formula & symmetry & theory & computed band gap [eV] \\
\hline
CsLi$_4$Pb$_2$Cl$_{13}$ & P$\bar{1}$, No. 2 & r2SCAN & 1.63 \\